DFT results

r²SCAN+U predicts that Fe4LuRaO7 in P1 has a volume of 14 Å³/atom.
r²SCAN predicts that Pt3NiY4 in Pmm2 has an interband ε2 (0.5 eV) of 31, an interband ε2 (0.75 eV) of 33, an interband ε2 (1 eV) of 23, an interband ε2 (1.25 eV) of 24, an interband ε2 (1.5 eV) of 22 and an interband ε2 (2 eV) of 13.
r²SCAN gives BiVO5 in C2/c a volume of 16 Å³/atom.
r²SCAN gives MnP-type IrSi in Pnma a calculated band gap of 0.0 eV.
HSEsol gives Pd5TlAs in P4/mmm a lowest optical phonon at the zone centre (negative if imaginary) of 83.28 cm⁻¹.
r²SCAN gives the inner-shell 2p electrons of Al atoms in CsCl-type ruthenium aluminide (reference: aluminium, in space group 225) a binding energy from the Fermi level of 71.60 eV, a binding energy shift of -1.10 eV, an initial state part of the shift of -1.59 eV and a screening part of the shift of 0.49 eV.
r²SCAN gives Al4RhMn3 in P2/m a largest spin moment within a sphere of 3.11 μB.
r²SCAN gives B20 GaPd a mean phonon frequency (Pd) of 132 cm-1 and a mean phonon frequency (Ga) of 153 cm-1.
r²SCAN+rVV10 gives C10H18Cl4CoN2O2 in P-1 a mean electron effective mass of 50.00 m_e.
r²SCAN predicts that epsilon-tetramanganese nitride has a rms displacement along one axis at 0 K (Mn) of 0.043 Å and a rms displacement along one axis at 0 K (N) of 0.050 Å.
r²SCAN predicts that ScHf2Si2 in P4/mbm has an interband ε2 (0.5 eV) of 44, an interband ε2 (0.75 eV) of 36, an interband ε2 (1 eV) of 32, an interband ε2 (1.25 eV) of 27, an interband ε2 (1.5 eV) of 20 and an interband ε2 (2 eV) of 20.
As measured, VBr3 (BiI3 type, R-3) has a Curie-Weiss temperature of -20 K (90 to 293 K). r²SCAN+U+rVV10 gives VBr3 (vanadium(III) bromide) in C2/c a Neel temperature of 27 K, a mean field temperature of 308 K, a Curie Weiss temperature of -330 K, a magnon bandwidth of 77 meV, a fastest magnon speed of 35 km/s and a slowest magnon speed of 3.0 km/s.
PBEsol gives Fe2Sr2OSe2F2 in I4/mmm (AFM stacking of FM (101) layers) a density of states within about 0.2 eV of the Fermi level of 0.651 states/eV per atom, a largest spin moment on one atom of 3.008 μB and an energy relative to the ferromagnetic start of 49.89 meV per Fe atom.
r²SCAN predicts that Co2VSi in Fm-3m has an interband ε2 (3 eV) of 44 and an interband ε2 (5 eV) of 9.0.
r²SCAN+rVV10 predicts that PuNiBaSe3 in Cmcm has a mean Bader basin volume (Ba) of 26.4 Å³, a mean Bader basin volume (Ni) of 14.5 Å³, a mean Bader basin volume (Pu) of 20.1 Å³ and a mean Bader basin volume (Se) of 30.2 Å³.
r²SCAN+U, at the ground state's structure gives LuLaI6 in R3 an estimated depth of Ce³⁺'s 5d level below the conduction band of 0.71 eV.